DFT results

Crystal & Symmetry & Method & Mean atoms-in-molecules (AIM) basin volume for Sr [Å^3] & Mean atoms-in-molecules (AIM) basin volume for Au [Å^3] & Mean atoms-in-molecules (AIM) basin volume for Np [Å^3] & Mean atoms-in-molecules (AIM) basin volume for S [Å^3] \\
\hline
Sr2AuNpS5 & Cmc21 & r2SCAN meta-GGA & 18.8 & 23.0 & 18.8 & 27.6 \\